Calculated properties

Formula, Space group, Functional, Result
TmCuSi, P63/mmc, r2SCAN meta-GGA, per-axis rms displacement of Tm atoms from equilibrium at 298 K 0.078 angstrom; per-axis rms displacement of Cu atoms from equilibrium at 298 K 0.094 angstrom; per-axis rms displacement of Si atoms from equilibrium at 298 K 0.079 angstrom
Ca3Al2Si2, "Immm, no. 71", r2SCAN meta-GGA, per-axis rms displacement of Ca atoms from equilibrium at 298 K 0.102 angstrom; per-axis rms displacement of Al atoms from equilibrium at 298 K 0.097 angstrom; per-axis rms displacement of Si atoms from equilibrium at 298 K 0.095 angstrom
Mg2CdS3, Fdd2, r2SCAN meta-GGA, per-axis rms displacement of Mg atoms from equilibrium at 298 K 0.115 angstrom; per-axis rms displacement of Cd atoms from equilibrium at 298 K 0.125 angstrom; per-axis rms displacement of S atoms from equilibrium at 298 K 0.109 angstrom
K2AgF4, "P21/c, no. 14", r2SCAN meta-GGA, per-axis rms displacement of K atoms from equilibrium at 298 K 0.133 angstrom; per-axis rms displacement of Ag atoms from equilibrium at 298 K 0.115 angstrom; per-axis rms displacement of F atoms from equilibrium at 298 K 0.139 angstrom
RbSO2F, P21/m, r2SCAN meta-GGA, per-axis rms displacement of Rb atoms from equilibrium at 298 K 0.160 angstrom; per-axis rms displacement of S atoms from equilibrium at 298 K 0.157 angstrom; per-axis rms displacement of O atoms from equilibrium at 298 K 0.188 angstrom; per-axis rms displacement of F atoms from equilibrium at 298 K 0.215 angstrom
VBe12, "I4/mmm, no. 139", r2SCAN meta-GGA, per-axis rms displacement of V atoms from equilibrium at 298 K 0.055 angstrom; per-axis rms displacement of Be atoms from equilibrium at 298 K 0.074 angstrom
BaSn3, P63/mmc, r2SCAN meta-GGA, per-axis rms displacement of Ba atoms from equilibrium at 298 K 0.129 angstrom; per-axis rms displacement of Sn atoms from equilibrium at 298 K 0.125 angstrom
Cu2InGaSe4, "I-4, no. 82", r2SCAN meta-GGA, per-axis rms displacement of Cu atoms from equilibrium at 298 K 0.132 angstrom; per-axis rms displacement of In atoms from equilibrium at 298 K 0.108 angstrom; per-axis rms displacement of Ga atoms from equilibrium at 298 K 0.102 angstrom; per-axis rms displacement of Se atoms from equilibrium at 298 K 0.100 angstrom
K4CdP2, "R-3m, no. 166", r2SCAN+rVV10, per-axis rms displacement of K atoms from equilibrium at 298 K 0.176 angstrom; per-axis rms displacement of Cd atoms from equilibrium at 298 K 0.145 angstrom; per-axis rms displacement of P atoms from equilibrium at 298 K 0.145 angstrom
HfNF, "P21/c, no. 14", r2SCAN meta-GGA, per-axis rms displacement of Hf atoms from equilibrium at 298 K 0.059 angstrom; per-axis rms displacement of N atoms from equilibrium at 298 K 0.069 angstrom; per-axis rms displacement of F atoms from equilibrium at 298 K 0.103 angstrom
SrZnMnF6, "P312, no. 149", r2SCAN+U, per-axis rms displacement of Sr atoms from equilibrium at 298 K 0.103 angstrom; per-axis rms displacement of Zn atoms from equilibrium at 298 K 0.103 angstrom; per-axis rms displacement of Mn atoms from equilibrium at 298 K 0.104 angstrom; per-axis rms displacement of F atoms from equilibrium at 298 K 0.136 angstrom
double perovskite Ba2ZnMoO6, -, r2SCAN meta-GGA, per-axis rms displacement of Ba atoms from equilibrium at 298 K 0.079 angstrom; per-axis rms displacement of Zn atoms from equilibrium at 298 K 0.082 angstrom; per-axis rms displacement of Mo atoms from equilibrium at 298 K 0.059 angstrom; per-axis rms displacement of O atoms from equilibrium at 298 K 0.086 angstrom